Simulation summary

When rhombohedral GaNi₁₆Ca₂ (R3m, rhombohedral) is calculated with DFT-r2SCAN, the μ_0M is 0.40 T and the spin polarisation P(E_F) is -67 %.
We ran HSE06 + spin-orbit coupling on positive charge carriers (holes) in orthorhombic SnMgSr (Pnma, orthorhombic) and found that its max. power factor/τ (T = 300 K) is 2.9 ×10¹⁰ W/(m K² s), its max. power factor/τ (T = 600 K) is 8.9 ×10¹⁰ W/(m K² s) and its max. power factor/τ (T = 900 K) is 17 ×10¹⁰ W/(m K² s).
We ran DFT-r2SCAN on the point defect Co(Ir) (next to 6 Gd and 3 In) in trigonal InIrGd (P31m, trigonal) (site fraction 1/9) (remark: doubtful) and found that its N(E) within ~0.4 eV of E_F is 0.659 states/eV per atom, its spin polarisation near the Fermi level is 13.35 %, its net spin magnetic moment per cell is 64.08 Bohr magnetons and its largest local magnetic moment (spin contribution) is 7.163 Bohr magnetons.
We ran HSEsol on triclinic Al₇Ga₈Zn₂Cu₁₅Te₃₂ (P1, triclinic) (non-spin-polarized) and found that its formation energy from the elements is -0.45 eV/atom.
When the (V(Ca) + O(F)) complex in cubic CaF₂ (Fm3̄m, cubic) is calculated with DFT-HSE06 (remark: O_F–v_Ca(-3) may not be converged; O_F–v_Ca can rearrange into a lower defect; shallow levels aren't counted), the minimum stable defect charge q is -3 e.
When cubic NiMgBaH₄ (P2₁3, cubic) is calculated with DFT-r2SCAN, the mean atomic volume is 12.8 Å³/atom.
We ran DFT-HSE06 on Sc2AlGaN4 (Pm) (1 + 1 superlattice) and found that its electron effective mass is 0.33 mₑ.
We ran DFT-r2SCAN on tetragonal GaRh₄Ca₂Ge₃ (P4̄m2, tetragonal) and found that its Rh 4d PDOS per atom integrated over occupied states is 8.5, its barycentre of the filled part of the Rh 4d band referenced to the Fermi energy is -2.82 eV, its Ga 4s PDOS per atom integrated over occupied states is 1.2, its barycentre of the filled part of the Ga 4s band referenced to the Fermi energy is -6.85 eV, its Ga 4p PDOS per atom integrated over occupied states is 2.1 and its barycentre of the filled part of the Ga 4p band referenced to the Fermi energy is -3.52 eV.
We ran DFT-r2SCAN on trigonal Pt₂Mg₃ (P3̄m1, trigonal) and found that its position of the reflectivity dip is 590 nm and its R at the reflectance dip is 58 %.
We ran DFT-r2SCAN on hexagonal Zn₁₅Ag (P6̄m2, hexagonal) and found that its ρλ along the worst axis is 13.9 ×10⁻¹⁶ Ω m².
When KLu(SeO4)2 (R-3) is calculated with DFT-r2SCAN, the principal EFG component V_zz at the K site is 1.39 ×10²¹ V/m², the asymmetry parameter of the electric field gradient at K is 0.00, the absolute value of eQV_zz/h at the potassium nucleus is 2.02 MHz, the highest NQR transition frequency for K is 1.01 MHz, the principal EFG component V_zz at the Lu site is -4.33 ×10²¹ V/m² and the asymmetry parameter of the electric field gradient at Lu is 0.00.
We ran DFT-r2SCAN on tetragonal GaCuSrN (P4/nmm, tetragonal) and found that its formation energy from the elements is -0.51 eV/atom.
When orthorhombic NpMnO₄ (Cmmm, orthorhombic) is calculated with r²SCAN+U, the reflectance at a wavelength of 450 nm is 23 %, the reflectance at a wavelength of 550 nm is 18 %, the reflectance at a wavelength of 633 nm is 19 % and the reflectance at a wavelength of 650 nm is 19 %.
When cubic TiAg₃NaS₄ (P4̄3m, cubic) is calculated with PET-OMat-S (machine-learned potential), the polycrystalline longitudinal sound velocity is 3.579 km s⁻¹, the transverse sound velocity v_t of the polycrystalline aggregate is 1.762 km s⁻¹ and the Debye temperature from elastic wave velocities is 202.4 K.
We ran r²SCAN+rVV10 on GaPSe4 (I-4) (at 300 K) and found that its third-order force as a percentage of the second-order force for classical thermal displacements is 16, its percent 4-phonon contribution to τ⁻¹ of heat-carrying phonons is 11 and its percent of lattice heat conduction due to interband phonon tunneling is 1.
We ran DFT-r2SCAN on Ag7SeS2F2 (Imm2) and found that its reflectance at a wavelength of 450 nm is 26 %, its reflectance at a wavelength of 550 nm is 23 %, its reflectance at a wavelength of 633 nm is 20 % and its reflectance at a wavelength of 650 nm is 19 %.